Computed values

Ce(NH3)6(BH4)3 (space group P2_12_12) / r2SCAN+rVV10 / nearest neighbours (N–H) 1.02 Å / nearest neighbours (H–B) 1.21 Å / nearest neighbours (H–Ce) 2.56 Å
C6H14ClEuN10O7 (space group P-1) / r2SCAN+rVV10 / nearest neighbours (O–H) 0.97 Å / nearest neighbours (N–H) 1.01 Å / nearest neighbours (C–H) 1.09 Å / nearest neighbours (C–O) 1.25 Å / nearest neighbours (N–N) 1.28 Å / nearest neighbours (C–N) 1.33 Å
Zr2Mn3Si4 (space group P2_1/c) / r²SCAN / nearest neighbours (Mn–Si) 2.41 Å / nearest neighbours (Si–Si) 2.43 Å / nearest neighbours (Zr–Si) 2.68 Å
ordered Zr0.5Ti0.5Co (space group Fm-3m) / r²SCAN / nearest neighbours (Ti–Co) 2.69 Å / nearest neighbours (Zr–Co) 2.69 Å
LaPd6Al4 (space group P-6m2) / r²SCAN / nearest neighbours (Pd–Al) 2.52 Å / nearest neighbours (La–Pd) 3.21 Å
Sc3Pd2Al9 (space group Immm) / r²SCAN / nearest neighbours (Pd–Al) 2.53 Å / nearest neighbours (Al–Al) 2.54 Å / nearest neighbours (Sc–Al) 3.00 Å
Ba2Pd3In (space group R-3m) / r²SCAN / nearest neighbours (Pd–In) 2.83 Å / nearest neighbours (Ba–Pd) 3.25 Å
CsK2GaSb2 (space group Ibam) / r2SCAN+rVV10 / nearest neighbours (Ga–Sb) 2.75 Å / nearest neighbours (K–Sb) 3.41 Å / nearest neighbours (Cs–Cs) 3.67 Å
Pb3BrCl5 (space group C2/m) / r2SCAN+rVV10 / nearest neighbours (Pb–Cl) 2.84 Å / nearest neighbours (Pb–Br) 2.98 Å
Na2CdPtO4 (space group P2/m) / r²SCAN / nearest neighbours (Pt–O) 2.06 Å / nearest neighbours (Cd–O) 2.26 Å / nearest neighbours (Na–O) 2.32 Å
SrNi2Pt3 (space group P6/mmm) / r²SCAN / nearest neighbours (Ni–Pt) 2.54 Å / nearest neighbours (Sr–Ni) 3.11 Å
Y3Mg3Ag2Au (space group P-62m) / r²SCAN / nearest neighbours (Mg–Au) 2.79 Å / nearest neighbours (Mg–Ag) 2.93 Å / nearest neighbours (Y–Au) 3.09 Å
Ca5Rh2Zn5 (space group C2/m) / r²SCAN / nearest neighbours (Rh–Zn) 2.47 Å / nearest neighbours (Zn–Zn) 2.72 Å / nearest neighbours (Ca–Zn) 2.99 Å / nearest neighbours (Ca–Rh) 3.00 Å
zinc selenate (space group I-4) / r²SCAN / nearest neighbours (Se–O) 1.65 Å / nearest neighbours (Zn–O) 1.94 Å
Sr2TiTaO6 (space group P4/mmm) / r2SCAN+U / nearest neighbours (Ta–O) 1.97 Å / nearest neighbours (Ti–O) 1.99 Å / nearest neighbours (Sr–O) 2.71 Å
Nb5SiAs2 (space group I4/mcm) / r²SCAN / nearest neighbours (Nb–Nb) 2.56 Å / nearest neighbours (Si–Si) 2.56 Å / nearest neighbours (Nb–Si) 2.65 Å / nearest neighbours (Nb–As) 2.66 Å